Formula, Space group, Case, Method, Remark, Result, lab value
rock-salt GeTe, -, (210)-oriented surface, r2SCAN+rVV10, perhaps lowered by a distortion, surface energy 0.41 J/m², -
CoGa4 intermetallic, Im-3m, -, r2SCAN meta-GGA, -, largest atomic moment 0.93 μB; magnetisation 0.15 T; size of the spin polarisation at Fermi level 13 %; lead of parallel spins over the best other order 72 meV per magnetic atom, -
orthorhombic PrScO3(100)/cubic GaP(110), -, -, r2SCAN+rVV10 with HSE06 band edges, 4f levels left out, valence offset (film less substrate) -2.73 eV; conduction offset (film less substrate) 1.12 eV, -
MgCd2MnTe4, I-4, -, HSE06 hybrid DFT, -, theoretical least direct gap 2.31 eV, -
Ag3Au6Zn intermetallic, P21/m, -, r2SCAN meta-GGA, -, states at the Fermi level per eV per atom of its element (Ag 4d) 0.043; states at the Fermi level per eV per atom of its element (Au 5d) 0.087; states at the Fermi level per eV per atom of its element (Zn 3d) 0.005, -
Np2PuScP4, P2/m, -, r2SCAN meta-GGA, -, formation energy -1.54 eV per atom, -
titanium vanadium tungsten nitride (TiVWN3), P-6, -, RPA@r2SCAN, -, formation energy -1.10 eV per atom, -
In3AlP4, P-43m, "(100) surface, ending in half a plane of In over 2 P", r2SCAN meta-GGA, -, outer atoms move out from slab middle (In) -1.11 Å, -
cesium lithium thorium oxide (Cs2Li2ThO4), C2/m, -, r2SCAN meta-GGA, -, lowest optical phonon at the zone centre (negative if imaginary) 41.61 cm⁻¹; mean electronic relative permittivity 3.539; long-wavelength refractive index (mean over directions) 1.881, -
Ti3Sn intermetallic, Pmmn, uniaxially strained by +2% along [001], r2SCAN meta-GGA, -, theoretical band gap 0.00 eV, -
ZnSiO3, Cm, -, r2SCAN meta-GGA, -, density 3.33 g/cm³; energy above competing phases 147 meV/atom; cohesive energy 5.28 eV/atom, ZnSiO3 (amorphous): density 3.86 g/cm³ (glass)
CuAgAuZn intermetallic, F-43m, -, r2SCAN meta-GGA, -, shear modulus 24.8 GPa; Young's modulus 70.0 GPa; Poisson ratio 0.41; density 12.1 g/cm³; hydrostatic bulk modulus 134 GPa; universal anisotropy index 24, -
F8 O1 Os2, C2/m, 189Os Mössbauer effect, r2SCAN+rVV10, -, isomer shift against a source of ¹⁸⁹Ir (Os) 0.27 mm/s, -
lanthanum manganese silicide (LaMnSi), P4/nmm, -, HSE06 hybrid DFT, -, theoretical band gap 0.00 eV, -
Be2 Ge1 O7 Pr2, P-421m, -, r2SCAN meta-GGA, -, "electrons per atom (filled shells, Pr 5d) 1.1; band centre from the valence band top (filled shells, Pr 5d) -2.19 eV; electrons per atom (filled shells, Ge 4s) 0.6; band centre from the valence band top (filled shells, Ge 4s) -7.19 eV; electrons per atom (filled shells, Ge 4p) 1.0; band centre from the valence band top (filled shells, Ge 4p) -4.26 eV", -
lanthanum scandium rhodium telluride (LaScRh2Te2), P-4m2, -, SCAN0, -, theoretical band gap 1.55 eV, -
trigonal Ti2O(01-11)/tetragonal Cu2ZnGeSe4(001), -, -, r2SCAN+rVV10, this method failed a lab check: work of separation, work of separation 1.88 J/m², -
La2Al3Ge, P-6m2, -, r2SCAN meta-GGA, -, field gradient Vzz (La) 3.24 ×10²¹ V/m²; field gradient's asymmetry (La) 0.00; quadrupole coupling size (La) 16.1 MHz; highest NQR line (La) 3.46 MHz; field gradient Vzz (Ge) -3.95 ×10²¹ V/m²; field gradient's asymmetry (Ge) 0.00, -
nickel ruthenium fluoride (NiRuF5), C2/c, -, r2SCAN+U shifted to the HSE06 gap, -, theoretical onset above band gap 0.83 eV; onset of direct absorption at 10 per μm 5.19 eV; direct absorption at 589 nm 0.00 per μm; efficiency of an ideal solar cell 0.5 μm thick by direct absorption 2.6 %, -
Ge1 S2 Se4 Sn2, C2/m, "freestanding sheet, 2 monolayers", SCAN+rVV10, -, surface ionization energy 6.20 eV, -
uranium chromium phosphide (UCrP), P21/m, -, r2SCAN meta-GGA, -, states at the Fermi level per eV per atom of its element (U 6d) 0.16; states at the Fermi level per eV per atom of its element (U 5f) 1.28; states at the Fermi level per eV per atom of its element (Cr 3d) 0.43; states at the Fermi level per eV per atom of its element (P 3p) 0.075, -
MoRh4Ir intermetallic, Cmmm, -, r2SCAN meta-GGA, -, permittivity at 633 nm (ε1) -26; permittivity at 633 nm (ε2) 49, -
AgSnSbS4, Imma, holes, r2SCAN+SOC, "The undoped crystal's own electrons and holes change the coefficient by 10 μV/K or more up to 10²⁰ per cm³ at 300 K, up to 10²⁰ at 600 K and up to 10²¹ at 900 K, and the second set's often at heavier doping and lower temperature too. Those values, of which some even have their sign reversed, hang on the gap, and on giving electrons and holes the same relaxation time. r2SCAN usually makes a gap too narrow. HSE06 gives these bands a gap of 0.43 eV", Seebeck coefficient at 600 K (doping 1e+18 per cm³) -59 μV/K; Seebeck coefficient at 600 K (doping 1e+19 per cm³) -44 μV/K; Seebeck coefficient at 600 K (doping 1e+20 per cm³) 110 μV/K; Seebeck coefficient at 600 K (doping 1e+21 per cm³) 146 μV/K, -
hexagonal FeInO3, -, -, r2SCAN meta-GGA, -, shear modulus 74 GPa; Young's modulus 196 GPa, -